Within r2SCAN, Ti2Nb2In (space group C2/m) is found to have an energy above the hull (EAH) of 66 meV per atom, an atomisation energy per atom of 5.02 eV per atom, a D(EF) of 0.82 per eV per atom, a band value of the electronic specific heat coefficient of 9.65 mJ/(mol K²) and a crystallographic density Dx of 7.12 g/cm³.
Within r2SCAN+rVV10, BaAsN (space group C2/m) is found to have an energy above the hull (EAH) of 50 meV per atom, an atomisation energy per atom of 4.22 eV per atom, a D(EF) of 0.43 per eV per atom, a band value of the electronic specific heat coefficient of 3.03 mJ/(mol K²) and a crystallographic density Dx of 4.75 g/cm³.
Co₇PtNi₂ (space group P3m1) was studied in PBEsol+DMFT, where its γel equals 188.3 mJ/(mol K²).
ZrCo₄As₂ (space group P4₂/mnm) was studied in r2SCAN, where its energy above the hull (EAH) equals 41 meV per atom, its atomisation energy per atom equals 4.73 eV per atom, its D(EF) equals 0.39 per eV per atom, its band value of the electronic specific heat coefficient equals 6.44 mJ/(mol K²) and its crystallographic density Dx equals 8.50 g/cm³.
NpPd₂Ge₂ (space group I4/mmm) was studied in r2SCAN, where its energy above the hull (EAH) equals 0.0 meV per atom, its atomisation energy per atom equals 4.78 eV per atom, its D(EF) equals 0.52 per eV per atom, its band value of the electronic specific heat coefficient equals 6.15 mJ/(mol K²), its crystallographic density Dx equals 10.55 g/cm³ and its heat of formation with spin-orbit effects included equals -0.679 eV per atom.
AuGaO₂ (space group P6₃/mmc) was studied in r2SCAN, where its constant-volume heat capacity at 50 K equals 18.0 J/(mol K), its constant-volume heat capacity at 100 K equals 36.8 J/(mol K), its constant-volume heat capacity at 200 K equals 64.4 J/(mol K), its constant-volume heat capacity at 298 K equals 79.2 J/(mol K), its constant-volume heat capacity at 600 K equals 93.6 J/(mol K) and its constant-volume heat capacity at 1000 K equals 97.6 J/(mol K).
PdCuSb4 (space group P21/c) was studied in r2SCAN, where its energy above the hull (EAH) equals 61 meV per atom, its atomisation energy per atom equals 3.14 eV per atom, its D(EF) equals 0.48 per eV per atom, its band value of the electronic specific heat coefficient equals 6.72 mJ/(mol K²), its crystallographic density Dx equals 7.98 g/cm³ and its heat of formation with spin-orbit effects included equals -0.109 eV per atom.
Cu₃NiTe₄ (space group P4̄3m) was studied in PBEsol+DMFT, where its γel equals 12.272 mJ/(mol K²).
Rb₂U₂VS₆ (space group C2/m) was studied in r2SCAN+rVV10, where its energy above the hull (EAH) equals 34 meV per atom, its atomisation energy per atom equals 5.02 eV per atom, its D(EF) equals 0.17 per eV per atom, its band value of the electronic specific heat coefficient equals 4.5 mJ/(mol K²), its crystallographic density Dx equals 4.86 g/cm³ and its heat of formation with spin-orbit effects included equals -1.655 eV per atom.
Fe9Al2Si (space group P-3m1) was studied in PBEsol+DMFT, where its γel equals 340.1 mJ/(mol K²).
Within r2SCAN, YPd₄Zn₂Al (space group R3̄m) is found to have an energy above the hull (EAH) of 63 meV per atom, an atomisation energy per atom of 4.12 eV per atom, a D(EF) of 0.39 per eV per atom, a band value of the electronic specific heat coefficient of 7.28 mJ/(mol K²) and a crystallographic density Dx of 8.75 g/cm³.
Within r2SCAN, Sc6MnBi2 (space group P-62m) is found to have an energy above the hull (EAH) of 0.0 meV per atom, an atomisation energy per atom of 4.05 eV per atom, a D(EF) of 0.43 per eV per atom, a band value of the electronic specific heat coefficient of 9.18 mJ/(mol K²), a crystallographic density Dx of 5.76 g/cm³ and a heat of formation with spin-orbit effects included of -0.478 eV per atom.